With PET-MAD-S 1.6 (machine-learned potential), we obtain for TiMo5 in P4/mmm a formation energy of -0.09 eV atom⁻¹.